Simulation summary

tetragonal Zr<sub>4</sub>NiCo (I422) by EAM (force field) → conventional cell volume 215.7 Å³, number of atoms in the cell 12
BaFeSeO6 (P312) by SevenNet-l3i5 (machine-learned potential) → unit cell volume (9 atoms) 132.0 Å³